With RPBE, we obtain for ε-Ag₃Sn(0 1 0) (Pmmn, no. 59) a surface energy σ of 0.51 J/m^2.